Computed values

Sn3Ge2Si3 [P3m1], at 1.5 GPa by GGA-PBEsol => volume 25.1 Å³ per atom